Computed values

orthorhombic Am4O4S3 (space group Amm2, No. 38) by r2SCAN → spin contribution to the total magnetic moment with SOC 23.35 μB per formula unit
B2 MgLa by r2SCAN → mass per unit volume 4.30 g/cm3, energy relative to competing phases -8 meV per atom, cohesive energy per atom 2.95 eV per atom